Simulation summary

We ran PET-OMAD-S (machine-learned potential) on MgZr₂As₂ (No. 127) and found that its cell volume V (Z = 2) is 187.5 Å³. When LiNiO₆I (No. 149) is calculated with r2SCAN meta-GGA, the cell volume V is 96.99 Å³ and the number of formula units Z is 1.